We ran PBEsol on HfFe5 (F-43m) (at 5 GPa) and found that its volume is 12.2 Å^3/atom.